Crystal & Space group & Functional & Result \\
\hline
Au₂Be & No. 139 & r²SCAN & cell volume V 86.22 Å³; number of atoms in the cell 6 \\
Cs₃Pu₄Br₁₂ & No. 204 & r²SCAN+U & volume of the unit cell 1632 Å³; number of formula units Z 2 \\
Mg₃Y₃PtSi₂ & No. 189 & r²SCAN & unit cell volume (Z = 1) 192.4 Å³ \\
NbTi2C2 & R-3m & r²SCAN+SOC & cell volume V (hexagonal axes, Z = 3) 186.6 Å³ \\